DFT results

Ba3In2O5Te (P4/mmm)
functional: r2SCAN + spin-orbit coupling
remark: The undoped crystal's own electrons and holes change the coefficient by 10 μV/K or more up to 10¹⁹ per cm³ at 300 K, up to 10²⁰ at 600 K and up to 10²⁰ at 900 K, and the second set's often at heavier doping and lower temperature too. Those values, of which some even have their sign reversed, hang on the gap, and on giving electrons and holes the same relaxation time. r2SCAN usually makes a gap too narrow. HSE06 gives these bands a gap of 0.42 eV
Seebeck coefficient at zero doping and T = 300 K: -58 μV K⁻¹
Seebeck coefficient at zero doping and T = 600 K: -65 μV K⁻¹
Seebeck coefficient at zero doping and T = 900 K: -64 μV K⁻¹

BeZn3Te4 (I-42m), (001) biaxial strain, ε = -2%
functional: DFT (r2SCAN)
strain energy: 5.455 meV/atom
mean in-plane normal stress in the tension-positive convention: -1.664 GPa

Ba2Zn3Al4Si (P-4m2)
functional: DFT (r2SCAN)
mass density: 4.56 g/cm^3

C22H23ClN2O3 (P1)
functional: r2SCAN+rVV10
B0: 12 GPa

PdPt3Cu6 (P21/m)
functional: DFT (r2SCAN)
shortest Pt–Cu distance: 2.53 Å
closest Cu–Cu contact distance: 2.56 Å
shortest Pd–Cu distance: 2.57 Å

LiGdCl4 (I4_1/a), (101) surface plane, terminated by Cl over Li, from the bulk band edges
functional: hybrid DFT (HSE06)
surface ionization energy: 8.76 eV

Pd2RhTe6 (P-31m)
functional: r2SCAN+rVV10
imaginary part of the interband dielectric function at 3 eV: 10
imaginary part of the interband dielectric function at 5 eV: 3.9

BaSr2(AsO4)2 (R-3m)
functional: r2SCAN shifted to the HSE06 gap
refractive index n (λ → ∞): 1.78
electronic dielectric constant: 3.16
real refractive index (589 nm): 1.80
birefringence Δn at long wavelengths: 0.013
birefringence value (Δn) at λ = 589 nm: 0.013
constringence: 56

trigonal Co2AlSi2 (0001) on a tetragonal CaO2 (001) substrate
functional: r2SCAN+rVV10
shortest interatomic distance across the interface: 1.58 Å
interfacial dipole: 2.25 eV

Fe2Co4AlSi (R-3m)
functional: DFT (r2SCAN)
iron site moment: 3.01 μ_B
aluminum site moment: -0.07 μ_B

interface of BaSnO3 with PbZrxSn1−xO3 (x = 0.75), (001) orientation, at the in-plane lattice constant of BaSnO3
functional: a dielectric-dependent hybrid + spin-orbit coupling
remark: this method failed a lab check: barrier for electrons
band offset CBM(PbZr0.75Sn0.25O3) − CBM(BaSnO3): 1.64 eV

rhombohedral RbNdO2 (10-14) on a tetragonal CuGaS2 (110) substrate
functional: r2SCAN+rVV10
interface separation energy: 0.818 J/m²
shortest interatomic distance across the interface: 1.82 Å
interfacial dipole: -2.43 eV

Pd2Cu3Ga8 (Cmmm)
functional: DFT (r2SCAN)
average QTAIM atomic volume of Pd: 19.8 Å^3
average QTAIM atomic volume of Cu: 13.6 Å^3
average QTAIM atomic volume of Ga: 15.5 Å^3

Mg3Ru2PdSn3 (P-62m)
functional: DFT (r2SCAN)
imaginary part of the interband dielectric function at 3 eV: 14
imaginary part of the interband dielectric function at 5 eV: 11

MnGe(BO3)2 (R-3), evaluated at temperature T = 300 K
functional: r2SCAN+U
third-order force as a percentage of the second-order force for classical thermal displacements: 12
percent 4-phonon contribution to τ⁻¹ of heat-carrying phonons: 5
percentage of κ_lat carried by phonon coherences: 2

Li2LaBiSe2S2 (P2/m)
functional: DFT (PBEsol)
average high-frequency dielectric constant: 8.422
isotropically averaged refractive index n(λ → ∞): 2.902

ordered Ta0.5Nb0.5Mo (Cmm2), (010) surface plane, thickness t = 4.6 Å
functional: hybrid DFT (HSE06)
N(E) within ~0.2 eV of EF: 0.899 states/eV per atom

MgCd2Se3 (C2)
functional: DFT (r2SCAN)
enthalpy of formation: -0.89 eV atom⁻¹

Cu5P (C2/m)
functional: DFT (r2SCAN)
⟨q_Bader⟩(Cu): 0.11 e
⟨q_Bader⟩(P): -0.56 e

CeFe2Si2 (I4/mmm)
functional: DFT (r2SCAN)
volume-normalized absorption cross section of a small nanosphere in water (400–700 nm): 17 μm²/μm³
volume-normalized absorption cross section of a small nanosphere in water (700–1350 nm): 5.4 μm²/μm³

LaInO3 (P6_3cm)
functional: DFT (r2SCAN)
maximum longitudinal piezoelectric stress coefficient: 0.28 C/m²
maximum longitudinal piezoelectric coefficient d33*: 2.7 pC/N
largest piezoelectric shear constant d: 3.0 pC/N
magnitude of dh: 0.1 pC/N
max. longitudinal piezo voltage constant g: 20.6 mV m/N
largest electromechanical coupling k_t²: 0.3 %

CaAgZn (Pnma)
functional: DFT (r2SCAN)
average QTAIM atomic volume of Ca: 14.9 Å^3
average QTAIM atomic volume of Ag: 28.5 Å^3
average QTAIM atomic volume of Zn: 21.9 Å^3

BaSn5 (P6/mmm)
functional: PBEsol + spin-orbit coupling
temperature coefficient of resistance (TCR) at 300 K: 0.34 % per K
77 K resistivity: 5.9 μΩ-cm
ρ_wire (8 nm, 300 K, best of three axes): 28 μΩ-cm
current-weighted electron mean free path at 300 K: 5.4 nm
Drude relaxation time at 300 K: 5.1 fs
electronic thermal conductivity κe at 300 K estimated using the Wiedemann-Franz law: 28 W/(m·K)

Sr2Pb (Pnma)
functional: DFT (r2SCAN)
⟨q_Bader⟩(Sr): 1.27 e
⟨q_Bader⟩(Pb): -2.54 e